First-principles data

Ba1 Ga2 Ge1 Se6 (space group P1) / r2SCAN+rVV10 / nearest neighbours (Ge–Se) 2.35 Å / nearest neighbours (Ga–Se) 2.38 Å / nearest neighbours (Ba–Se) 3.50 Å